First-principles data

At the r²SCAN level, Tb₄C₂N (R-3m, #166) (remark: 4f moments left out) shows a magnetic moment per formula unit of 0.00 μB.
At the GGA-PBEsol level, RuPtAgAl (F-43m) (remark: another spin order may be lower) shows a total magnetic moment of 0.71 μB per formula unit.